NbWCN (space group P3m1), at 6 GPa
functional: r²SCAN
volume per atom: 10.6 Å³ per atom